crystal, space group, system, theory, surface ionization potential (IP) [eV]
MgCdO2, R-3m, "(01-12)-oriented surface, O-terminated, with MgCd beneath, from the bulk band edges", HSE, 8.44
NbVO5, Pnma, "(100)-oriented surface, O-terminated, with V beneath, from the bulk band edges", r²SCAN, 8.66
SrMn2Sb2, P-3m1, "(10-11)-oriented surface, Mn-terminated, with Sb beneath, from the bulk band edges", r²SCAN+rVV10, 3.60
InO, I4/mmm, (101) surface, r²SCAN, 5.29
Zr2Pd2GaBi, I-42d, "(001)-oriented surface, terminated by half a plane of Pd, with Zr beneath, from the bulk band edges", HSE, 4.35
NaScS2, R-3m, "(11-20)-oriented surface, 3.7 Å thin film", HSE, 6.51
Pb3Cd2O8, P4_332, (110)-oriented surface, r²SCAN, 7.63
rhombohedral AgBiSe2, R-3m, "(0001) surface, ending in half a plane of Ag over Se, from the bulk band edges", HSE, 4.98